Calculated properties

Al2 Ga1 In1 N6 Sc2 (C2, no. 5) | DFT (PBEsol) | unit cell volume 246.0 Å³ | number of formula units Z 2
In2 O4 Sr1 (Ama2, no. 40) | DFT (PBEsol) | conventional cell volume 484.9 Å³ | number of formula units Z 4 | volume per atom 17.32 Å³
MgHf2Rh4Zn (R-3m) | DFT (r2SCAN) | unit-cell volume (hexagonal axes) 371.0 Å³ | number of formula units Z 3
Ga2 Mg1 Pd1 Sc4 (R$\bar{3}$m, no. 166) | DFT (r2SCAN) | unit cell volume (hexagonal axes) 463.7 Å³ | number of atoms in the cell 24
C1 Ge1 (Pm, no. 6) | DFT (PBE) | volume of the unit cell 101.0 Å³ | number of atoms in the cell 8 | volume per atom 12.62 Å³
Sc3AgBe3Si2 (P-62m) | DFT (r2SCAN) | volume of the unit cell (9 atoms) 136.3 Å³
Ga3 Mg1 Zn2 (Cmmm, no. 65) | DFT (r2SCAN) | conventional cell volume (Z = 2) 198.7 Å³
CsBeUN3 (P21/m) | DFT (r2SCAN) | unit cell volume 209.3 Å³ | number of atoms in the cell 12
Ge1 N4 Si2 (P2$_1$/m, no. 11) | GFN1-xTB (tight binding) | unit cell volume (14 atoms) 165.7 Å³
pyrochlore Lu$_2$Pt$_2$O$_7$ | DFT (r2SCAN) | cell volume (Z = 8) 1033 Å³
rock-salt CdTe | DFT (r2SCAN) | conventional cell volume 223.7 Å³ | number of atoms in the cell 8
La1 P2 Rh2 (P4/nmm, no. 129) | DFT (r2SCAN) | unit cell volume (10 atoms) 169.6 Å³